First-principles data

With HSE06 hybrid DFT, we obtain for a mercury-on-sulfur antisite defect in ordered Mg<sub>0.8</sub>Hg<sub>0.2</sub>S (No. 160) (position 3a, x/a = 0, y/b = 0, z/c = 0.95) a transition level ε(0/2+) measured from the VBM of 1.27 eV and a transition level ε(0/2+) measured down from the CBM of 1.02 eV.

With r2SCAN meta-GGA, we obtain for ordered Hf<sub>0.5</sub>Zr<sub>0.5</sub>In (No. 123) a 450 nm reflectance of 45 %, a 550 nm reflectance of 47 %, a 633 nm reflectance of 48 % and a 650 nm reflectance of 49 %.

With r2SCAN+rVV10, we obtain for BeHI (No. 36) an in-plane electron effective mass of 0.37 m_e, an electron DOS mass m<sub>de</sub> of 1.5 m_e, an effective DOS N<sub>c</sub> (T = 300 K) of 4.5e+19 cm⁻³, an energy difference between the first and second conduction bands of 0.46 eV, a m<sub>h</sub> of 1.1 m_e and a hole effective mass parallel to the layers of 0.76 m_e.

With r2SCAN meta-GGA, we obtain for Al<sub>3</sub>Mo<sub>2</sub>V<sub>4</sub>C<sub>3</sub> (No. 15) an electron occupation of the 2p subshell per carbon atom of 3.2 and an occupied C 2p band center relative to the Fermi level of -5.07 eV.

Calculations on the Mössbauer hyperfine parameters of 99Ru in RuCa<sub>2</sub>Na<sub>3</sub>O<sub>6</sub> (No. 12) with r2SCAN meta-GGA yield a Ru Mössbauer shift δ (w.r.t. Ru metal) of -0.01 mm/s, an e²qQ for Ru of -0.14 mm/s, an EFG tensor eigenvalue V<sub>zz</sub> for Ru of -1.84 ×10²¹ V/m² and a Ru quadrupolar asymmetry parameter η<sub>Q</sub> of 0.24.

Calculations on Pa<sub>2</sub>Ag<sub>2</sub>BaS<sub>7</sub> (No. 139) with r2SCAN+rVV10 yield a m<sub>e</sub>* (∥ ab) of 4.8 m_e and an electron effective mass along c of 20 m_e.

With r2SCAN meta-GGA, we obtain for In<sub>2</sub>La<sub>3</sub>Ge (No. 164) a real part of the dielectric function at 633 nm of -5.8 and an absorptive part ε<sub>2</sub> of the complex permittivity for 633 nm light of 23.

With r2SCAN meta-GGA, we obtain for Rh<sub>2</sub>As (No. 225) a TCR at 300 K of 0.36 % per K, a 77 K resistivity of 0.68 μΩ·cm, a resistivity of a 8 nm nanowire along the most favorable of the three axes at 300 K of 18 μΩ·cm, a current-weighted electron mean free path at 300 K of 23 nm, a Drude lifetime τ<sub>D</sub> at T = 300 K of 27 fs and a carrier thermal conductivity at 300 K according to the Wiedemann–Franz law of 160 W/mK.

Calculations on SnInCuS<sub>4</sub> (No. 74) with r2SCAN meta-GGA yield a compression modulus of 78 GPa.

Calculations on a substitutional silicon impurity at the yttrium site complexed with a substitutional silicon impurity at the yttrium site in bixbyite Y<sub>2</sub>O<sub>3</sub> with HSE06 hybrid DFT (remark: the host may rearrange around Si_Y–Si_Y(+4)) yield a transition level ε(3+/4+) measured from the VBM of 0.37 eV and a transition level ε(3+/4+) measured down from the CBM of 5.28 eV.

Calculations on Cu<sub>3</sub>LaS<sub>3</sub> (No. 148) with r2SCAN meta-GGA yield a cell volume per atom of 18.8 A^3/atom.

Calculations on conduction-band electrons in VCa<sub>2</sub>N<sub>3</sub> (No. 15) with r2SCAN + spin-orbit coupling yield a peak τ-scaled power factor σS²/τ at 300 K of 12 ×10¹⁰ W/(m K² s), a peak τ-scaled power factor σS²/τ at 600 K of 21 ×10¹⁰ W/(m K² s) and a peak τ-scaled power factor σS²/τ at 900 K of 26 ×10¹⁰ W/(m K² s).

With r2SCAN meta-GGA, we obtain for Pd<sub>8</sub>YCa<sub>3</sub> (No. 160) an average volume of calcium atoms by Bader partitioning of 13.5 Å3, an average volume of yttrium atoms by Bader partitioning of 16.0 Å3 and an average volume of palladium atoms by Bader partitioning of 21.1 Å3.

With r2SCAN + spin-orbit coupling, we obtain for conduction-band electrons in PdTa<sub>2</sub>S<sub>6</sub> (No. 12) (remark: The undoped crystal's own electrons and holes change the coefficient by 10 μV/K or more up to 10²⁰ per cm³ at 300 K, up to 10²⁰ at 600 K and up to 10²¹ at 900 K, and the second set's often at heavier doping and lower temperature too. Those values hang on the overlap, and on giving electrons and holes the same relaxation time. r2SCAN can close a real gap. HSE06 gives these bands a gap of 0.32 eV) a peak τ-scaled power factor σS²/τ at 300 K of 18 ×10¹⁰ W/(m K² s), a peak τ-scaled power factor σS²/τ at 600 K of 26 ×10¹⁰ W/(m K² s) and a peak τ-scaled power factor σS²/τ at 900 K of 30 ×10¹⁰ W/(m K² s).

With r2SCAN meta-GGA, we obtain for an InGeO<sub>3</sub>(1 1 1) slab (No. 12) a surface energy of 1.14 J/m^2.

With PET-OMat-S (machine-learned potential), we obtain for In<sub>2</sub>AlSr<sub>3</sub> (No. 123) a compression modulus of 30 GPa.

Experimentally, AlN (P63mc) has an electronic permittivity of 4.6. Experimentally, AlN (wurtzite, P63mc) has a refractive index of 2.15 (300 K, infrared). With r2SCAN shifted to the HSE06 gap, we obtain for AlN (Fm-3m) a RI (long-wavelength limit) of 2.12, an ion-clamped dielectric constant of 4.48, a refractive index at 589 nm of 2.14, an Abbe no. of 59, a lowest photon energy with direct absorption coefficient α<sub>dir</sub> ≥ 1 μm⁻¹ of 7.28 eV and a theoretical onset energy in excess of the band gap E<sub>g</sub> of 1.20 eV.

Calculations on Li4TcH5 (I4/m) with r2SCAN meta-GGA yield a C<sub>11</sub> of 70.4 GPa, a C<sub>12</sub> of 41.6 GPa, a C<sub>13</sub> of 26.4 GPa, a C<sub>33</sub> of 172 GPa, a C<sub>44</sub> of 53.2 GPa and a C<sub>66</sub> of 48.7 GPa.

Calculations on CdHg2ZnTe4 (P-4m2) (-2% biaxial strain in the (110) plane) with HSE06 hybrid DFT yield a theoretical minimum direct energy gap of 0.742 eV, a strain energy of 4.168 meV per atom and a ⟨σ<sub>∥</sub>⟩ (tension positive) of -1.007 GPa.

With r2SCAN meta-GGA, we obtain for a Sn<sub>4</sub>Ag<sub>4</sub>Y<sub>3</sub>(0 0 1) slab (No. 71) (terminated by Y over 2 Ag) a work function Φ of 3.19 eV.

With r2SCAN meta-GGA, we obtain for a U<sub>3</sub>SrK<sub>4</sub>O<sub>12</sub>(1 0 0) slab (No. 229) (terminated by a half layer of K<sub>4</sub>O<sub>2</sub> over O) an energy of occupied surface states above the valence band maximum of 0.24 eV and a direction-averaged surface stress (tensile positive) of 0.5 N/m.

With r2SCAN meta-GGA, we obtain for Ti<sub>3</sub>CTe (No. 63) a compression modulus of 135 GPa.

Calculations on CaH<sub>2</sub> (No. 225) ((001)-plane biaxial strain: +1%) with HSE06 hybrid DFT yield a theoretical bandgap energy of 1.12 eV.

With r2SCAN meta-GGA, we obtain for Au<sub>4</sub>La<sub>3</sub>Sr<sub>3</sub> (No. 38) an average volume of strontium atoms by Bader partitioning of 25.2 Å3, an average volume of lanthanum atoms by Bader partitioning of 27.1 Å3 and an average volume of gold atoms by Bader partitioning of 38.0 Å3.

Calculations on P-62m CaAgAs(0001) on P-6m2 InSe(0001) with r2SCAN+rVV10 yield an interfacial work of separation of 0.437 J/m^2 and a shortest film–substrate distance of 3.06 Å.

With HSE06 + spin-orbit coupling, we obtain for holes in GaBiSrO<sub>4</sub> (No. 63) a peak τ-scaled power factor σS²/τ at 300 K of 32 ×10¹⁰ W/(m K² s), a peak τ-scaled power factor σS²/τ at 600 K of 83 ×10¹⁰ W/(m K² s) and a peak τ-scaled power factor σS²/τ at 900 K of 120 ×10¹⁰ W/(m K² s).

With r2SCAN+D4, we obtain for a free-standing 2D crystal of LaAt<sub>3</sub> (No. 63) (2-layer) an energy of cleavage of 0.19 J/m^2.

Calculations on ScPdCu (I4mm) with r2SCAN meta-GGA yield an average volume of scandium atoms by Bader partitioning of 10.4 Å3, an average volume of palladium atoms by Bader partitioning of 21.0 Å3 and an average volume of copper atoms by Bader partitioning of 16.1 Å3.

With r2SCAN+U, we obtain for MoMnF<sub>6</sub> (No. 2) a C<sub>24</sub> of 14.9 GPa, a C<sub>25</sub> of 0.9 GPa, a C<sub>26</sub> of 0.8 GPa, a C<sub>34</sub> of 0.0 GPa, a C<sub>35</sub> of -1.8 GPa and a C<sub>36</sub> of 2.9 GPa.

With HISS+SOC, we obtain for ordered Ga<sub>0.25</sub>Al<sub>0.75</sub>P<sub>0.75</sub>Sb<sub>0.25</sub> (No. 160) a theoretical bandgap energy of 1.40 eV.

Calculations on Al<sub>5</sub>Ag<sub>2</sub>Ba (No. 71) with r2SCAN meta-GGA yield a C<sub>44</sub> of 37.8 GPa, a C<sub>55</sub> of 37.0 GPa and a C<sub>66</sub> of 53.6 GPa.

Calculations on the (100) surface of Sc6Sn2O (Fm-3m) (ending in Sc2Sn2 over Sc4O) with r2SCAN meta-GGA yield a work function Φ of 3.47 eV.